Computed values

formula & space group & case & method & result \\
\hline
Cs3TeO4F & P-43m & - & HSE06+BSE & binding energy of the lowest direct exciton 2.678 eV; energy of the lowest bright exciton 3.578 eV \\
RbPCl6 & C2/m & - & HSE06+BSE & binding energy of the lowest direct exciton 1.986 eV; energy of the lowest bright exciton 2.289 eV \\
Zn$_{2}$TeSO$_{8}$ & #115 & - & HSE06+BSE & binding energy of the lowest direct exciton 2.418 eV; energy of the lowest bright exciton 3.023 eV \\
sodium zinc arsenate & #82 & -2% uniaxial strain along [100] & HSE06+BSE & binding energy of the lowest direct exciton 0.809 eV; energy of the lowest bright exciton 4.477 eV; refractive index at 589 nm with excitons 1.774 \\
Na$_{2}$SiSe$_{3}$ & #36 & - & HSE06+BSE & binding energy of the lowest direct exciton 0.803 eV \\
CsH$_{2}$I & #59 & - & G0W0+BSE & binding energy of the lowest direct exciton 1.087 eV; energy of the lowest bright exciton 5.467 eV; refractive index at 589 nm with excitons 1.782 \\
Ag$_{3}$ZrF$_{7}$ & #160 & - & HSE06+BSE & binding energy of the lowest direct exciton 1.361 eV; energy of the lowest bright exciton 2.468 eV \\
Na$_{2}$HOCl & #11 & - & HSE06+BSE & binding energy of the lowest direct exciton 1.115 eV; energy of the lowest bright exciton 4.540 eV; refractive index at 589 nm with excitons 1.697 \\